crystal	symmetry	theory	result
Sr2Mg6Au3	P-62m	r2SCAN	energy above hull (E_hull) 100 meV per atom; atomisation energy per atom 2.62 eV per atom; N(E_F) 0.49 per eV per atom; unenhanced Sommerfeld coefficient γ 12.6 mJ/(mol K²); density 5.48 g/cm^3; ΔH_f (incl. SOC) -0.437 eV per atom
Ba3GeO	No. 221	r2SCAN+rVV10	energy above hull (E_hull) 35 meV per atom; atomisation energy per atom 4.25 eV per atom; N(E_F) 0.02 per eV per atom; unenhanced Sommerfeld coefficient γ 0.30 mJ/(mol K²); density 5.45 g/cm^3
ScMgCu4	F-43m	r2SCAN	energy above hull (E_hull) 0.0 meV per atom; atomisation energy per atom 3.78 eV per atom; N(E_F) 0.45 per eV per atom; unenhanced Sommerfeld coefficient γ 6.36 mJ/(mol K²); density 6.26 g/cm^3
Ti-Zn-Al compound Ti3Zn2Al2	No. 71	r2SCAN	energy above hull (E_hull) 46 meV per atom; atomisation energy per atom 3.79 eV per atom; N(E_F) 0.52 per eV per atom; unenhanced Sommerfeld coefficient γ 8.47 mJ/(mol K²); density 4.93 g/cm^3
Ba-Al compound Ba3Al5	No. 194	r2SCAN	energy above hull (E_hull) 4 meV per atom; atomisation energy per atom 3.30 eV per atom; N(E_F) 0.42 per eV per atom; unenhanced Sommerfeld coefficient γ 7.84 mJ/(mol K²); density 3.87 g/cm^3
CrPd4CuGa2	P4/mmm	r2SCAN	energy above hull (E_hull) 38 meV per atom; atomisation energy per atom 4.13 eV per atom; N(E_F) 0.27 per eV per atom; unenhanced Sommerfeld coefficient γ 5.12 mJ/(mol K²); density 9.96 g/cm^3
Zr5As3S	No. 193	r2SCAN	energy above hull (E_hull) 98 meV per atom; atomisation energy per atom 5.72 eV per atom; N(E_F) 0.49 per eV per atom; unenhanced Sommerfeld coefficient γ 10.44 mJ/(mol K²); density 7.10 g/cm^3
La-Co-Pd-Pt compound La6CoPdPt2	No. 146	r2SCAN	energy above hull (E_hull) 108 meV per atom; atomisation energy per atom 5.01 eV per atom; N(E_F) 0.72 per eV per atom; unenhanced Sommerfeld coefficient γ 16.9 mJ/(mol K²); density 7.74 g/cm^3; ΔH_f (incl. SOC) -0.614 eV per atom
LaMgZnAl	F-43m	r2SCAN	energy above hull (E_hull) 97 meV per atom; atomisation energy per atom 2.96 eV per atom; N(E_F) 0.30 per eV per atom; unenhanced Sommerfeld coefficient γ 2.80 mJ/(mol K²); density 4.68 g/cm^3
Ta-Nb-Ni compound Ta2Nb5Ni6	No. 166	r2SCAN	energy above hull (E_hull) 7 meV per atom; atomisation energy per atom 6.07 eV per atom; N(E_F) 1.02 per eV per atom; unenhanced Sommerfeld coefficient γ 31.2 mJ/(mol K²); density 10.54 g/cm^3; ΔH_f (incl. SOC) -0.229 eV per atom
Ag2SnSbSe4	I4/mmm	r2SCAN+rVV10	energy above hull (E_hull) 67 meV per atom; atomisation energy per atom 3.15 eV per atom; N(E_F) 0.40 per eV per atom; unenhanced Sommerfeld coefficient γ 7.60 mJ/(mol K²); density 6.94 g/cm^3; ΔH_f (incl. SOC) -0.223 eV per atom
Sc-Mg-Pd compound Sc3Mg2Pd3	No. 193	r2SCAN	energy above hull (E_hull) 1 meV per atom; atomisation energy per atom 4.17 eV per atom; N(E_F) 0.84 per eV per atom; unenhanced Sommerfeld coefficient γ 15.84 mJ/(mol K²); density 5.56 g/cm^3
Nb3Rh3Ir2	Pmmm	r2SCAN	energy above hull (E_hull) 28 meV per atom; atomisation energy per atom 6.79 eV per atom; N(E_F) 0.76 per eV per atom; unenhanced Sommerfeld coefficient γ 14.32 mJ/(mol K²); density 13.27 g/cm^3; ΔH_f (incl. SOC) -0.556 eV per atom
MgNi7P2	I4/mmm	r2SCAN	energy above hull (E_hull) 83 meV per atom; atomisation energy per atom 4.48 eV per atom; N(E_F) 0.41 per eV per atom; unenhanced Sommerfeld coefficient γ 9.7 mJ/(mol K²); density 7.07 g/cm^3
Ag2InGeS4	I-4	r2SCAN	energy above hull (E_hull) 108 meV per atom; atomisation energy per atom 3.31 eV per atom; N(E_F) 0.42 per eV per atom; unenhanced Sommerfeld coefficient γ 7.84 mJ/(mol K²); density 4.59 g/cm^3
Ta-Nb-Au compound TaNb4Au	No. 10	r2SCAN	energy above hull (E_hull) 75 meV per atom; atomisation energy per atom 6.22 eV per atom; N(E_F) 0.98 per eV per atom; unenhanced Sommerfeld coefficient γ 13.80 mJ/(mol K²); density 11.66 g/cm^3; ΔH_f (incl. SOC) -0.049 eV per atom